{"compound": "Sr4RhNbO8", "space_group": "Cmmm, orthorhombic", "system": "CB electrons", "method": "HSE06 + SOC", "thermoelectric power (TEP) at 900 K with doping of 1e+18 per cubic centimetre [μV/K]": -604, "thermoelectric power (TEP) at 900 K with doping of 1e+19 per cubic centimetre [μV/K]": -406, "thermoelectric power (TEP) at 900 K with doping of 1e+20 per cubic centimetre [μV/K]": -211, "thermoelectric power (TEP) at 900 K with doping of 1e+21 per cubic centimetre [μV/K]": -77}
{"compound": "gahnite (zinc aluminate)", "method": "DD-RSH-CAM with spin-orbit coupling", "calculated energy band gap [eV]": 7.92}